First-principles data

formula & symmetry & functional & remark & magnetic moment [μB per formula unit] \\
\hline
Fe$_2$IrO$_6$ & Pnnm & r²SCAN+U & - & 0.00 \\
Tl2Ag2TiS4 & I-42m & r²SCAN+rVV10 & - & 0.00 \\
Ti$_2$NbMo$_2$ & R$\bar{3}$m & revTPSS & - & 0.00 \\
Zn2TiO4 & P4122 & DFT-HSE06 & - & 0.00 \\
Sb$_2$OTe$_2$ & R$\bar{3}$m & r²SCAN+D4 & - & 0.00 \\
CaBe$_8$N$_6$ & R$\bar{3}$ & DFT-r2SCAN & - & 0.00 \\
Ni$_6$ZnO$_8$ & P$\bar{1}$ & DFT-r2SCAN & another spin order may be lower & 2.00 \\
HfFe$_2$ & Fd$\bar{3}$m & DFT-r2SCAN & - & 3.71 \\